DFT-PBEsol gives Ti3C2Si in P63/mmc, hexagonal a volume of the unit cell (Z = 2) of 140.9 Å³ and a volume per atom of 11.74 Å³.